Calculated properties

r2SCAN+rVV10 with HSE06 band edges run on tetragonal BaSrTi₂O₆ (100) [perovskite (110)] covered by half-Heusler TmNiSb (110) (remark: 4f levels left out) finished: valence band offset ΔEv (positive if lower in BaSrTi₂O₆) = 3.11 eV, conduction band offset ΔEc (positive if lower in BaSrTi₂O₆) = 0.19 eV